First-principles data

| crystal | symmetry | system | method | remark | result |
|---|---|---|---|---|---|
| SrAg2GaSi (100) | No. 107 | 8.9 Å thick | vdW-DF2 | doubtful: it includes the strain energy of another functional's geometry | surface formation energy 0.79 J m⁻² |
| Cu2MgSiSeS3 | No. 8 | V_Cu center, Δμ at the growth limit of lowest defect ΔH_f | r2SCAN with HSE06 band edges | - | defect formation energy ΔH_D,q (q = 0, E_F = E_V) 1.27 eV; defect formation energy ΔH_D,q (q = -1, E_F = E_V) 1.44 eV |
| WSeS | Pm | - | vdW-DF3-opt2 | - | V/N 19.2 Å^3/atom |
| TiTaSe | No. 129 | - | r2SCAN+rVV10 | - | modulus of elasticity in shear 49 GPa; E-modulus 119 GPa |
| MgPtTeO6 | No. 163 | - | r²SCAN | - | elastic modulus c11 316 GPa; elastic modulus c12 120 GPa; elastic modulus c13 73.7 GPa; elastic modulus c33 147 GPa; elastic modulus c44 62.1 GPa; elastic modulus c15 -15.9 GPa |
| Mn2(OH)2BrCl | No. 156 | - | r2SCAN+U+rVV10 | - | V/N 14.0 Å^3/atom |
| Ca4BiS2Br | No. 139 | - | LDA | doubtful | average electron effective mass 0.37 m_0 |
| Zn8S3Se5 | R3m | - | PET-OMat-S+D3(BJ) (machine-learned potential) | - | Tr(κ_L)/3 at 300 K 12.49 W/(m K); phonon thermal conductivity κ_ph in the plane normal to c at 300 K 13.17 W/(m K); κ_L along the c axis at 300 K 11.14 W/(m K); lattice thermal conductivity (κ_xx + κ_yy + κ_zz)/3 at 300 K with one isotope per element 12.96 W/(m K) |
| SrCaFeNbO6 | F-43m | - | r2SCAN+U | - | first-neighbor distance r(Nb–O) 1.97 angstrom; first-neighbor distance r(Fe–O) 1.99 angstrom; first-neighbor distance r(Ca–O) 2.80 angstrom; first-neighbor distance r(Sr–O) 2.80 angstrom |
| chalcopyrite magnesium germanium arsenide | - | mobile holes (h⁺) | r2SCAN + SOC | - | thermopower at 300 K for a doping level of 1e+18 cm⁻³ 373 μV/K; thermopower at 300 K for a doping level of 1e+19 cm⁻³ 204 μV/K; thermopower at 300 K for a doping level of 1e+20 cm⁻³ 112 μV/K; thermopower at 300 K for a doping level of 1e+21 cm⁻³ 46 μV/K |
| Fm-3m ZrO2(110) on Cc Cu2SiS3(010) | - | - | r2SCAN+rVV10 with HSE06 band edges | - | valence-band edge of ZrO2 above that of Cu2SiS3 -3.27 eV; conduction-band edge of ZrO2 above that of Cu2SiS3 -0.78 eV |
| ordered Hf0.75Zr0.25O2 | No. 2 | Cl_O center, 2i site at (0.43, 0.35, 0.83), under the growth conditions most favorable for the defect | r2SCAN with HSE06 band edges | further charges may be stable | E_form (E_F at midgap) 1.12 eV |